DFT results

Compound	Symmetry	Method	Result
AlFe₃Rh₄	Pmmm, No. 47	r²SCAN	Fe 3d orbital occupancy per atom 6.4; centroid of the occupied Fe 3d PDOS (EF = 0) -4.07 eV; Rh 4d orbital occupancy per atom 8.4; centroid of the occupied Rh 4d PDOS (EF = 0) -3.38 eV; Al 3p orbital occupancy per atom 2.3; centroid of the occupied Al 3p PDOS (EF = 0) -4.40 eV
IrRhY₂Zn	Imm2, No. 44	r²SCAN	Y 4d orbital occupancy per atom 2.0; centroid of the occupied Y 4d PDOS (EF = 0) -2.55 eV; Rh 4d orbital occupancy per atom 8.5; centroid of the occupied Rh 4d PDOS (EF = 0) -2.38 eV; Ir 5d orbital occupancy per atom 8.2; centroid of the occupied Ir 5d PDOS (EF = 0) -2.54 eV
LiOPuSe	P4/nmm, No. 129	r²SCAN	Pu 6d orbital occupancy per atom 1.3; occupied Pu 6d band centre relative to the VBM -4.86 eV; Pu 5f orbital occupancy per atom 5.2; occupied Pu 5f band centre relative to the VBM -1.11 eV; O 2p orbital occupancy per atom 4.7; occupied O 2p band centre relative to the VBM -5.00 eV
NiSbTe	P21/c	r²SCAN	Te 5s orbital occupancy per atom 1.9; centroid of the occupied Te 5s PDOS (EF = 0) -12.05 eV; Te 5p orbital occupancy per atom 4.2; centroid of the occupied Te 5p PDOS (EF = 0) -3.88 eV
SeSiY₂	I4₁/amd, No. 141	r²SCAN	Y 4d orbital occupancy per atom 2.0; centroid of the occupied Y 4d PDOS (EF = 0) -2.56 eV; Si 3p orbital occupancy per atom 3.3; centroid of the occupied Si 3p PDOS (EF = 0) -1.31 eV; Se 4p orbital occupancy per atom 4.6; centroid of the occupied Se 4p PDOS (EF = 0) -4.03 eV
Y6Ge2BiTe3	C2/m	r2SCAN+rVV10	Y 4d orbital occupancy per atom 2.0; Ge 4s orbital occupancy per atom 1.4; centroid of the occupied Ge 4s PDOS (EF = 0) -8.27 eV; Ge 4p orbital occupancy per atom 3.3; centroid of the occupied Ge 4p PDOS (EF = 0) -1.84 eV; Bi 6s orbital occupancy per atom 1.6
Ca₅Te₆Y	C2/m, No. 12	r2SCAN+rVV10	Y 4d orbital occupancy per atom 2.1; Te 5s orbital occupancy per atom 1.8; centroid of the occupied Te 5s PDOS (EF = 0) -12.42 eV; Te 5p orbital occupancy per atom 5.2; centroid of the occupied Te 5p PDOS (EF = 0) -4.00 eV
C₂Nd₂Re	Pnma, No. 62	r²SCAN	Nd 5d orbital occupancy per atom 2.1; centroid of the occupied Nd 5d PDOS (EF = 0) -2.50 eV; Re 5d orbital occupancy per atom 5.7; centroid of the occupied Re 5d PDOS (EF = 0) -3.21 eV; C 2p orbital occupancy per atom 3.2; centroid of the occupied C 2p PDOS (EF = 0) -3.28 eV